First-principles data

With LDA, we obtain for Ag2Cu3PdSn2 in Pm, monoclinic a unit cell volume of 120.4 Å³ and a number of formula units Z of 1. Calculations on MgPtF6 in P-31c, trigonal with SevenNet-0 (machine-learned potential) yield a conventional cell volume of 205.0 Å³, a number of formula units Z of 2 and a volume per atom of 12.81 Å³. Calculations on MgZnO2 in Pmn21 with rigid-ion Morse (force field) yield a unit cell volume of 94.75 Å³ and a number of formula units Z of 2. Calculations on CaSnN2 in R-3m with r2SCAN yield a unit cell volume (hexagonal axes, 12 atoms) of 156.7 Å³.